Computed values

Q: What does DFT (r2SCAN) give for Zr4AuAs (P4/mcc)?
A: The volume of the conventional unit cell is 246.1 Å³ and the number of formula units Z is 2.

Q: What does DFT (r2SCAN) give for Ba2Pt3CuSn4 (P-4m2)?
A: The volume of the conventional unit cell (Z = 1) is 240.9 Å³.

Q: What does PET-OMat-S (machine-learned potential) give for Mg2PbHg4S7 (R3m)?
A: The volume of the conventional unit cell (hexagonal axes, Z = 3) is 1131 Å³ and the volume per atom is 26.94 Å³.

Task: estimate the DFT (r2SCAN) result for Y2NiAl4Si2 (I4/mmm).
Answer: volume of the conventional unit cell 322.0 Å³, number of formula units Z 2 and volume per atom 17.89 Å³